Simulation summary

r²SCAN+rVV10 gives the potassium uranium selenide K2USe3 in C2/m a PDOS(EF) of uranium 6d orbitals per eV per atom of U of 0.046, a PDOS(EF) of uranium 5f orbitals per eV per atom of U of 0.78 and a PDOS(EF) of selenium 4p orbitals per eV per atom of Se of 0.037.

r2SCAN predicts that the palladium arsenide Pd4As in P-42_1c has a PDOS(EF) of palladium 4d orbitals per eV per atom of Pd of 0.40, a PDOS(EF) of arsenic 4s orbitals per eV per atom of As of 0.078 and a PDOS(EF) of arsenic 4p orbitals per eV per atom of As of 0.51.